First-principles data

[r2SCAN+rVV10 with HSE06 band edges] CaGe2O5(100) [P-1]/Sb2TeSe2(0001) [R3m]: valence-band edge of CaGe2O5 above that of Sb2TeSe2 = -3.50 eV, conduction-band edge of CaGe2O5 above that of Sb2TeSe2 = 0.668 eV
[r2SCAN+U ΔSCF, scaled to measurement] Sr3GeO5 (P4/ncc): estimated position of the lowest-energy 4f–5d absorption of trivalent cerium = 3.14 eV
[r2SCAN meta-GGA] Co2ZrSi2 (I4/mmm), Pd substituting for Co, 1 in 10: substitutional energy = 0.23 eV
[r2SCAN meta-GGA] BaCaB2O5 (P2_1/c): average Bader volume per Ba atom = 24.7 Å^3, average Bader volume per Ca atom = 12.0 Å^3, average Bader volume per B atom = 1.7 Å^3, average Bader volume per O atom = 16.7 Å^3
[r2SCAN meta-GGA] K3AlF6 (R-3): relative energy vs. the Fm-3m polymorph = -12.88 meV/atom
[r2SCAN meta-GGA] SrCaTeO5 (Cm): average electron effective mass = 0.58 m_0
[r2SCAN meta-GGA] NaTlSeTe (I212121): polycrystalline shear wave velocity = 1.077 km s⁻¹, Debye temperature from elastic constants = 110.0 K
[r2SCAN meta-GGA] IrP2O7 (P-1), temperature: 300 K: κ_L along a in a single 100 nm grain = 5.5 W/mK, grain-interior phonon thermal conductivity parallel to b at 100 nm grain size = 4.3 W/mK, lattice contribution to the thermal conductivity along c within one grain of size 100 nm = 4.2 W/mK
[r2SCAN+U] MgCo3MnO8 (C2): modulus of rigidity (G) = 67.0 GPa, Young's modulus (Y) = 169 GPa, Poisson coefficient = 0.26, mass per unit volume = 4.80 g/cm³, modulus of hydrostatic compression = 100 GPa, universal elastic anisotropy (A_U) = 3.3
[r2SCAN meta-GGA] Li4(OH)3Br (P2_1/m) (remark: without LO-TO splitting): ω_max(Γ) = 3778 cm-1
[r2SCAN meta-GGA] (120)-oriented ZnAlON surface (Pca2_1), outermost layer Zn0.5O0.5 (out of ZnAlON), subsurface Zn0.5AlO0.5N (out of ZnAlON) and ZnAlON: E − E_VBM of occupied surface states = 0.34 eV, half the trace of the surface stress tensor (tensile positive) = -0.8 N/m
[r2SCAN meta-GGA] crystalline W3TiN4/Al2O3 interface, with 7 interfacial O atoms per nm² (remark: a learned potential made the glass; this method failed its lab check): effective workfunction Φ_eff = 5.546 eV
[r2SCAN meta-GGA] ZrTa2B4Bi2 (Immm): atomic volume = 15.7 Å³ per atom
[r2SCAN meta-GGA] Hf3CS3 (P2_1/m): atomic volume = 17.7 Å³ per atom
[r2SCAN meta-GGA] ordered InAs0.5P0.5 (I-42d): per-axis u_rms of P at T = 0 K = 4.9 pm, per-axis u_rms of P at T = 300 K = 9.6 pm, per-axis u_rms of As at T = 0 K = 4.2 pm, per-axis u_rms of As at T = 300 K = 9.7 pm, per-axis u_rms of In at T = 0 K = 4.1 pm, per-axis u_rms of In at T = 300 K = 10.4 pm
[r2SCAN meta-GGA] Ti2CuSi2 (C2/m): ε″ (interband, 0.5 eV) = 37, ε″ (interband, 0.75 eV) = 30, ε″ (interband, 1 eV) = 36, ε″ (interband, 1.25 eV) = 29, ε″ (interband, 1.5 eV) = 22, ε″ (interband, 2 eV) = 18
[r2SCAN meta-GGA] UWB4 (Pbam): size of the spin moment per uranium atom with spin-orbit interaction included = 1.30 μB
[r2SCAN meta-GGA] BeP2O6 (C222_1): energy above the ground-state hull = 11 meV/atom, cohesive energy = 5.56 eV/atom, mass per unit volume = 2.43 g/cm³
[r2SCAN+rVV10] La2SiO5(010) [P2_1/c]/Rh(111) [Fm-3m] interface (remark: an idealized interface; this method failed its lab check): inverse interfacial capacitance density in the static limit = 0.4 m²/F, extra SiO₂-equivalent thickness with electronic and lattice screening = 0.2 Å
[r2SCAN shifted to the HSE06 gap] KAgPu2S4 (Cmcm): calculated E_onset − E_g = 0.02 eV, direct absorption onset at α = 10 μm⁻¹ = 1.93 eV, coefficient of direct absorption for 589 nm light = 7.8 per μm, maximum theoretical PV efficiency for a 0.5-micrometer-thick absorber (direct absorption only) = 27.1 %
[r2SCAN meta-GGA] hexagonal close-packed Tc, NSP calculation: mass per unit volume = 11.45 g/cm³, cohesive energy = 6.25 eV/atom, density of states at the Fermi level = 0.898 per eV per atom; vs experiment: Tc (hcp, P63/mmc): density = 11.52 g/cm³ (293 K), cohesive energy = 7.13 eV per atom
[r2SCAN+rVV10] (001)-oriented FeTe2 surface (C2/m) (remark: perhaps lowered by a distortion): E_surf = 0.69 J/m^2
[r2SCAN meta-GGA] Mg8Ni2Rh (C2/m): width of the energy range where the principal components of Re ε differ in sign = 0.00 eV, average interband ε₂ between 800 and 2500 nm = 40
[r2SCAN+rVV10] Pr2Zn3Ge6 (Cmcm): mass per unit volume = 7.02 g/cm³, formation energy with respect to competing phases = -8 meV/atom, density of states at the Fermi level = 0.20 per eV per atom
[r2SCAN + SOC] Cs2NaAl3F12 (R-3m), electrons: absolute Seebeck coefficient S(T = 600 K) at doping level N = 1e+18 cm⁻³ = -493 μV/K, absolute Seebeck coefficient S(T = 600 K) at doping level N = 1e+19 cm⁻³ = -297 μV/K, absolute Seebeck coefficient S(T = 600 K) at doping level N = 1e+20 cm⁻³ = -123 μV/K
[PBEsol0] Rb4AuCl3 (Pm-3m), at the lattice parameters of K4AuCl3: calculated band gap = 4.73 eV
[r2SCAN meta-GGA] RbNaMgSb (P4/nmm): reflectance difference between polarizations at 555 nm = 35 points
[r2SCAN + SOC] tetragonal TlInSe2 (I4/mcm), electrons (remark: The undoped crystal's own electrons and holes change the coefficient by 10 μV/K or more up to 10¹⁸ per cm³ at 900 K, and the second set's often at heavier doping and lower temperature too. Those values hang on the gap, and on giving electrons and holes the same relaxation time. r2SCAN usually makes a gap too narrow. HSE06 gives these bands a gap of 0.89 eV): absolute Seebeck coefficient S(T = 600 K) at doping level N = 1e+18 cm⁻³ = -500 μV/K, absolute Seebeck coefficient S(T = 600 K) at doping level N = 1e+19 cm⁻³ = -306 μV/K, absolute Seebeck coefficient S(T = 600 K) at doping level N = 1e+20 cm⁻³ = -140 μV/K
[HSE06 + SOC] Cu6SnWS8 (F-43m), electron carriers: maximum PF/τ at 300 K = 7.0 ×10¹⁰ W/(m K² s), maximum PF/τ at 600 K = 11 ×10¹⁰ W/(m K² s), maximum PF/τ at 900 K = 16 ×10¹⁰ W/(m K² s)
[r2SCAN+rVV10] Pt2SnVSe6 (P3m1): formation energy from the elements = -0.50 eV/atom
[r2SCAN+rVV10] Cs3Np3ZrS8 (R-3m): average electron effective mass = 0.39 m_0
[r2SCAN meta-GGA] Ca5Pt (C2/m): shortest Ca–Pt distance = 2.90 Å, first-neighbor distance r(Ca–Ca) = 3.41 Å